DFT results

Sc2SiGe [Amm2] by hybrid DFT (HSE06) -> volume of the conventional unit cell 147.8 Å³, number of formula units Z 2
ZrMn7Li16Te8O48 [R3] by r²SCAN+U -> volume of the unit cell (hexagonal axes, 240 atoms) 2297 Å³
Bi2Sb2SeTe5 [R3m] by PBE+D3(BJ) -> conventional cell volume (hexagonal axes, 30 atoms) 947.3 Å³
InZr2Hf [P4/mmm] by DFT (PBEsol) -> unit-cell volume (Z = 1) 85.00 Å³, volume per atom 21.25 Å³
Ru3Se5F2 [Pca21] by r²SCAN+rVV10 -> conventional cell volume (Z = 4) 666.4 Å³
copper [Fm-3m] by AM05 -> unit-cell volume 44.73 Å³, number of atoms in the cell 4
germanium(II) telluride [F-43m] by DFT-LDA -> unit cell volume 285.9 Å³, number of atoms in the cell 8
Si [Ia-3] by MS0 -> cell volume V (16 atoms) 291.7 Å³
kesterite-type copper zinc tin selenide by RPBE+D3 -> unit cell volume 370.0 Å³, number of formula units Z 2
hedenbergite (FeCaSi2O6) by DFT (PBEsol) -> unit cell volume (Z = 4) 442.0 Å³
Sc2AsO2 [I4/mmm] by hybrid DFT (HSE06) -> cell volume V (Z = 2) 151.9 Å³, volume per atom 15.19 Å³
CoScSi [P-62m] by DFT (r2SCAN) -> volume of the unit cell 133.5 Å³, number of formula units Z 3
InNiPt2 [P4/mmm] by MS1 -> conventional cell volume (Z = 1) 59.55 Å³
Cd5S4Se [R3m] by PBEsol+U -> conventional cell volume (hexagonal axes) 765.0 Å³, number of formula units Z 3
WCaS4 [I41/a] by DFT (PBEsol) -> unit cell volume (24 atoms) 559.7 Å³
V4SrSi2 [Cmmm] by DFT (r2SCAN) -> volume of the unit cell 256.2 Å³, number of atoms in the cell 14
Ba4Ga6Al8SiGe [I-42m] by DFT (r2SCAN) -> volume of the unit cell 904.8 Å³, number of atoms in the cell 40
BiPd8Sb2 [P-1] by DFT (r2SCAN) -> unit-cell volume 191.1 Å³, number of formula units Z 1
NbTaSc2O8 [Immm] by SevenNet-0 (machine-learned potential) -> unit cell volume (24 atoms) 294.9 Å³, volume per atom 12.29 Å³
Ni3Sn2Sb2 [C2/m] by MACE-MPA-0 (machine-learned potential) -> cell volume (14 atoms) 261.5 Å³
In5P2As3 [I-4m2] by DFT (r2SCAN) -> cell volume 547.3 Å³, number of formula units Z 2, volume per atom 27.37 Å³
B3AlSb3As [Pmm2] by SCAN+rVV10 -> volume of the unit cell (Z = 1) 154.6 Å³
AlB2N2P [Cm] by DFT-LDA -> volume of the unit cell (12 atoms) 143.5 Å³
t-hafnium(IV) oxide by r²SCAN+rVV10 -> unit cell volume 65.94 Å³, number of atoms in the cell 6, volume per atom 10.99 Å³